DFT results

Sc₃TaO₇ (C222₁), mobile electrons / r2SCAN + SOC / thermopower S with 1e+18 carriers/cm³ at 900 K -786 μV K⁻¹ / thermopower S with 1e+19 carriers/cm³ at 900 K -588 μV K⁻¹ / thermopower S with 1e+20 carriers/cm³ at 900 K -390 μV K⁻¹ / thermopower S with 1e+21 carriers/cm³ at 900 K -198 μV K⁻¹
In7Te10 (R32), electrons / hybrid DFT (HSE06) / thermopower S with 1e+18 carriers/cm³ at 900 K -693 μV K⁻¹ / thermopower S with 1e+19 carriers/cm³ at 900 K -495 μV K⁻¹ / thermopower S with 1e+20 carriers/cm³ at 900 K -299 μV K⁻¹ / thermopower S with 1e+21 carriers/cm³ at 900 K -106 μV K⁻¹
CdGaON (Pca21), electrons / r2SCAN + SOC (remark: The undoped crystal's own electrons and holes change the coefficient by 10 μV/K or more up to 10¹⁸ per cm³ at 900 K, and the second set's often at heavier doping and lower temperature too. Those values hang on the gap, and on giving electrons and holes the same relaxation time. r2SCAN usually makes a gap too narrow. HSE06 gives these bands a gap of 1.64 eV) / thermopower S with 1e+18 carriers/cm³ at 900 K -390 μV K⁻¹ / thermopower S with 1e+19 carriers/cm³ at 900 K -217 μV K⁻¹ / thermopower S with 1e+20 carriers/cm³ at 900 K -82 μV K⁻¹
Ba₃SrNb₂O₉ (P6₃/mmc), mobile electrons / HSE06 + SOC / thermopower S with 1e+18 carriers/cm³ at 900 K -781 μV K⁻¹ / thermopower S with 1e+19 carriers/cm³ at 900 K -583 μV K⁻¹ / thermopower S with 1e+20 carriers/cm³ at 900 K -385 μV K⁻¹ / thermopower S with 1e+21 carriers/cm³ at 900 K -190 μV K⁻¹
Sr2Cu2ZnO2S2 (I4/mmm), electrons / r2SCAN + SOC / thermopower S with 1e+18 carriers/cm³ at 900 K -453 μV K⁻¹ / thermopower S with 1e+19 carriers/cm³ at 900 K -260 μV K⁻¹ / thermopower S with 1e+20 carriers/cm³ at 900 K -101 μV K⁻¹
LaCuZnP2 (P3m1), holes / HSE06 + SOC / thermopower S with 1e+18 carriers/cm³ at 900 K 14 μV K⁻¹ / thermopower S with 1e+19 carriers/cm³ at 900 K 268 μV K⁻¹ / thermopower S with 1e+20 carriers/cm³ at 900 K 240 μV K⁻¹ / thermopower S with 1e+21 carriers/cm³ at 900 K 104 μV K⁻¹
CdInPS (R3m), electrons / r2SCAN + SOC / thermopower S with 1e+18 carriers/cm³ at 900 K -370 μV K⁻¹ / thermopower S with 1e+19 carriers/cm³ at 900 K -187 μV K⁻¹ / thermopower S with 1e+20 carriers/cm³ at 900 K -68 μV K⁻¹
LiYGa₄ (P-6m2), mobile electrons / r2SCAN + SOC (remark: The undoped crystal's own electrons and holes change the coefficient by 10 μV/K or more up to 10²⁰ per cm³ at 300 K, up to 10²¹ at 600 K and up to 10²¹ at 900 K, and the second set's often at heavier doping and lower temperature too. Those values hang on the overlap, and on giving electrons and holes the same relaxation time. r2SCAN can close a real gap. HSE06 gives these bands no gap) / thermopower S with 1e+18 carriers/cm³ at 900 K -34 μV K⁻¹ / thermopower S with 1e+19 carriers/cm³ at 900 K -35 μV K⁻¹ / thermopower S with 1e+20 carriers/cm³ at 900 K -42 μV K⁻¹ / thermopower S with 1e+21 carriers/cm³ at 900 K -71 μV K⁻¹
ordered Ba₀.₂₅Sr₀.₇₅ZrO₃ (Pm), mobile electrons / r2SCAN + SOC / thermopower S with 1e+18 carriers/cm³ at 900 K -712 μV K⁻¹ / thermopower S with 1e+19 carriers/cm³ at 900 K -514 μV K⁻¹ / thermopower S with 1e+20 carriers/cm³ at 900 K -321 μV K⁻¹ / thermopower S with 1e+21 carriers/cm³ at 900 K -151 μV K⁻¹
CaCu₂O₄ (Pmna), mobile electrons / r2SCAN + SOC (remark: The undoped crystal's own electrons and holes change the coefficient by 10 μV/K or more up to 10¹⁸ per cm³ at 900 K, and the second set's often at heavier doping and lower temperature too. Those values hang on the gap, and on giving electrons and holes the same relaxation time. r2SCAN usually makes a gap too narrow) / thermopower S with 1e+18 carriers/cm³ at 900 K -538 μV K⁻¹ / thermopower S with 1e+19 carriers/cm³ at 900 K -610 μV K⁻¹ / thermopower S with 1e+20 carriers/cm³ at 900 K -422 μV K⁻¹ / thermopower S with 1e+21 carriers/cm³ at 900 K -225 μV K⁻¹
Ag₅(PO₄)F₂ (Amm2), mobile electrons / r2SCAN + SOC (remark: The undoped crystal's own electrons and holes change the coefficient by 10 μV/K or more up to 10¹⁹ per cm³ at 600 K and up to 10¹⁹ at 900 K, and the second set's often at heavier doping and lower temperature too. Those values hang on the gap, and on giving electrons and holes the same relaxation time. r2SCAN usually makes a gap too narrow. HSE06 gives these bands a gap of 1.47 eV) / thermopower S with 1e+18 carriers/cm³ at 900 K -140 μV K⁻¹ / thermopower S with 1e+19 carriers/cm³ at 900 K -170 μV K⁻¹ / thermopower S with 1e+20 carriers/cm³ at 900 K -154 μV K⁻¹
LaCuTeS (P21/c), holes / r2SCAN + SOC (remark: The undoped crystal's own electrons and holes change the coefficient by 10 μV/K or more up to 10¹⁸ per cm³ at 600 K and up to 10¹⁹ at 900 K, and the second set's often at heavier doping and lower temperature too. Those values hang on the gap, and on giving electrons and holes the same relaxation time. r2SCAN usually makes a gap too narrow. HSE06 gives these bands a gap of 0.87 eV) / thermopower S with 1e+18 carriers/cm³ at 900 K 43 μV K⁻¹ / thermopower S with 1e+19 carriers/cm³ at 900 K 340 μV K⁻¹ / thermopower S with 1e+20 carriers/cm³ at 900 K 224 μV K⁻¹ / thermopower S with 1e+21 carriers/cm³ at 900 K 89 μV K⁻¹
Tm2O2(CN2) (P-3m1), electrons / r2SCAN + SOC / thermopower S with 1e+18 carriers/cm³ at 900 K -607 μV K⁻¹ / thermopower S with 1e+19 carriers/cm³ at 900 K -410 μV K⁻¹ / thermopower S with 1e+20 carriers/cm³ at 900 K -223 μV K⁻¹ / thermopower S with 1e+21 carriers/cm³ at 900 K -99 μV K⁻¹
Sn₅O₂(PO₄)₂ (P-1), holes / HSE06 + SOC / thermopower S with 1e+18 carriers/cm³ at 900 K 753 μV K⁻¹ / thermopower S with 1e+19 carriers/cm³ at 900 K 555 μV K⁻¹ / thermopower S with 1e+20 carriers/cm³ at 900 K 358 μV K⁻¹ / thermopower S with 1e+21 carriers/cm³ at 900 K 172 μV K⁻¹